First-principles data

tetragonal SrRhSi (space group #129) | HISS+SOC | volume of the conventional unit cell (Z = 2) 147.2 Å³
rhombohedral TiWCSi (space group #160) | PET-OMat-S (machine-learned potential) | volume of the conventional unit cell (hexagonal axes) 157.4 Å³ | number of atoms in the cell 12 | volume per atom 13.12 Å³
tetragonal Zr5Co2Ga (space group #140) | r2SCAN | volume of the conventional unit cell (Z = 4) 603.2 Å³ | volume per atom 18.85 Å³
orthorhombic Ba2Ag3Hg2 (space group #63) | r2SCAN | volume of the conventional unit cell (Z = 4) 806.4 Å³
tetragonal ordered V2Mo0.25W0.75Ni (space group #139) | PBEsol | volume of the conventional unit cell (32 atoms) 415.5 Å³
PbRhPAs (space group P3m1) | WC | volume of the conventional unit cell (Z = 1) 93.05 Å³
cassiterite (tin dioxide) | PBEsol | volume of the conventional unit cell 73.29 Å³ | number of atoms in the cell 6 | volume per atom 12.21 Å³
orthorhombic ScInSe3 (space group #36) | rev-vdW-DF2 | volume of the conventional unit cell (Z = 4) 512.5 Å³
tetragonal MoGeSi (space group #107) | r2SCAN | volume of the conventional unit cell (6 atoms) 85.14 Å³
SrCa(SO4)2 (space group P-1) | HSE06 | volume of the conventional unit cell 307.9 Å³ | number of formula units Z 2 | volume per atom 12.83 Å³
Al2NP (space group P3m1) | HSE06 | volume of the conventional unit cell 179.0 Å³ | number of formula units Z 3
monoclinic Rb2HgI4 (space group #11) | r2SCAN+rVV10 | volume of the conventional unit cell (Z = 2) 622.2 Å³
triclinic InSnBSe5 (space group #2) | r2SCAN+rVV10 | volume of the conventional unit cell (16 atoms) 421.8 Å³ | volume per atom 26.36 Å³
tetragonal LaCu2Cd9 (space group #141) | r2SCAN | volume of the conventional unit cell 986.9 Å³ | number of atoms in the cell 48
monoclinic yttrium oxide (space group #12) | PBEsol | volume of the conventional unit cell (Z = 2) 132.5 Å³ | volume per atom 13.25 Å³
α-NbO2 (space group I41/a) | r2SCAN+D3(BJ) | volume of the conventional unit cell 1121 Å³ | number of formula units Z 32
cubic SrCr3O4 (space group #223) | r2SCAN | volume of the conventional unit cell (16 atoms) 190.6 Å³
YTh2Mg3 (space group P-3m1) | r2SCAN | volume of the conventional unit cell (Z = 1) 168.7 Å³
trigonal Ir3RhPt2 (space group #156) | MACE-MPA-0 (machine-learned potential) | volume of the conventional unit cell (Z = 1) 88.83 Å³
ideal β-cristobalite silica | PBEsol | volume of the conventional unit cell (Z = 8) 411.3 Å³
tetragonal CoZn (space group #123) | vdW-DF-cx | volume of the conventional unit cell (2 atoms) 23.30 Å³ | volume per atom 11.65 Å³
mercury indium sulfide thiospinel | r2SCAN+rVV10 | volume of the conventional unit cell 1292 Å³ | number of atoms in the cell 56
trigonal Hg3Zn3S2Te4 (space group #156) | MACE-MPA-0 (machine-learned potential) | volume of the conventional unit cell 361.4 Å³ | number of formula units Z 1 | volume per atom 30.11 Å³
orthorhombic CoNi7Al8 (space group #47) | MACE-MPA-0 (machine-learned potential) | volume of the conventional unit cell (16 atoms) 191.3 Å³